DFT results

Ca2AuN (Cmcm) was studied in r2SCAN, where its unit cell volume (16 atoms) equals 313.9 Å³.